r²SCAN gives CaPdAsO6 [P312, no. 149] an elastic constant C11 of 252 GPa, an elastic constant C12 of 133 GPa, an elastic constant C13 of 72.0 GPa, an elastic constant C33 of 124 GPa, an elastic constant C44 of 51.2 GPa and an elastic constant C15 of -16.7 GPa.
r²SCAN gives monoclinic double perovskite Sr2HoTaO6 an elastic constant C44 of 84.5 GPa, an elastic constant C55 of 76.7 GPa, an elastic constant C66 of 93.7 GPa, an elastic constant C15 of -1.3 GPa, an elastic constant C25 of 5.9 GPa and an elastic constant C35 of -7.1 GPa.